{"formula": "BaHo2NiO5", "sg": "Immm", "xc": "PBEsol, harmonic, at constant volume", "isochoric heat capacity at T = 298 K from harmonic lattice dynamics (DFT-PBEsol) [J/(mol K)]": 189.0}
{"formula": "Ag2HgSnS4", "sg": "I-4", "xc": "PBEsol, harmonic, at constant volume", "isochoric heat capacity at T = 298 K from harmonic lattice dynamics (DFT-PBEsol) [J/(mol K)]": 186.4}